Simulation summary

With PBEsol, we obtain for BeSnPBi (Cc) a volume of the unit cell of 387.3 Å³ and a number of atoms in the cell of 16. With r²SCAN, we obtain for zinc aluminum selenide (P3m1) a unit-cell volume of 162.4 Å³, a number of formula units Z of 1 and a volume per atom of 23.20 Å³. With r²SCAN+U, we obtain for U$_2$CeO$_7$ (Imm2) a unit cell volume of 241.4 Å³ and a number of formula units Z of 2. With PBEsol, we obtain for GePb2C3 (C2/m) a cell volume (Z = 4) of 407.9 Å³. With r²SCAN+rVV10, we obtain for Sr2PI (R-3m) a volume of the conventional unit cell (hexagonal axes) of 409.4 Å³ and a number of formula units Z of 3. With PBEsol, we obtain for InYN$_2$ (R$\bar{3}$m) a unit cell volume (hexagonal axes, 12 atoms) of 162.7 Å³ and a volume per atom of 13.56 Å³. Calculations on BiSrBaI (R3m) with r²SCAN+rVV10 yield a cell volume V (hexagonal axes) of 517.8 Å³, a number of formula units Z of 3 and a volume per atom of 43.15 Å³. With HSE06, we obtain for TaLu$_2$ScO$_7$ (Cmcm) a unit cell volume of 543.8 Å³ and a number of atoms in the cell of 44. Calculations on RhCdBr$_6$ (R$\bar{3}$) with SevenNet-0 (machine-learned potential) yield a unit cell volume (hexagonal axes) of 706.6 Å³, a number of formula units Z of 3 and a volume per atom of 29.44 Å³. Calculations on TaZn$_2$Y$_2$N$_5$ (P2$_1$/m) with r²SCAN+rVV10 yield a conventional cell volume (20 atoms) of 269.0 Å³ and a volume per atom of 13.45 Å³. With r²SCAN, we obtain for RhMnAs (P2$_1$/c) a unit cell volume of 188.5 Å³ and a number of formula units Z of 4. Calculations on HfZrPb$_2$O$_6$ (R3m) with SevenNet-0 (machine-learned potential) yield a conventional cell volume (hexagonal axes) of 448.7 Å³ and a number of formula units Z of 3.